DFT results

Formula & Space group & System & Theory & Remark & Formation energy ΔEf with the Fermi level at the center of the bandgap [eV] \\
\hline
trigonal ZnS & P3m1 & zinc interstitial (Zn_{i}), in the growth that favours it most & r2SCAN with HSE06 band edges & further charges may be stable & 2.11 \\
CsAgO & I4/mmm & interstitial Ag, in the growth that favours it most & r2SCAN+rVV10 with HSE06 band edges & - & 1.70 \\
GaAl3Sb4 & P-43m & Si on Ga's site, in the growth that favours it most & r2SCAN+rVV10 with HSE06 band edges & - & 0.69 \\
rhombohedral K3Au3Sb2 & R-3m & barium substitutional on gold (Ba_{Au}), in the growth that favours it most & r2SCAN+rVV10 with HSE06 band edges & further charges may be stable & 2.14 \\
anti-bixbyite Mg3N2 & - & sulfur substitutional on nitrogen (S_{N}), site 8a at 0 0 0, in the growth that favours it most & r2SCAN with HSE06 band edges & further charges may be stable & 0.16 \\
AlSiP3 & Pnma & O on P's site, site 4c at 0.11 0.25 0.09, in the growth that favours it most & r2SCAN with HSE06 band edges & - & 2.14 \\
HfSnS3 & Pnma & In on Sn's site, in the growth that favours it most & r2SCAN+rVV10 with HSE06 band edges & - & 0.80 \\
hexagonal Dy3CuGeSe7 & P63 & fluorine substitutional on selenium (F_{Se}), site 6c at 0.11 0.26 0.45, in the growth that favours it most & r2SCAN with HSE06 band edges & - & 1.67 \\
vacancy-ordered double perovskite Cs2TeI6 & - & iodine interstitial (I_{i}), in equilibrium with the phases into which the crystal would decompose & r2SCAN+rVV10 with HSE06 band edges & - & 1.47 \\
chalcopyrite CdGeP2 & I-42d & interstitial P, in the growth that favours it most & r2SCAN with HSE06 band edges & - & 2.70 \\
β-RuP4 & - & carbon substitutional on phosphorus (C_{P}), site 2i at 0.27 0.43 0.45, in the growth that favours it most & r2SCAN with HSE06 band edges & further charges may be stable & 2.29 \\
monoclinic AgSO3F & P21 & cadmium substitutional on silver (Cd_{Ag}), site 2a at 0.21 0.53 0.22, in the growth that favours it most & r2SCAN with HSE06 band edges & - & 1.43 \\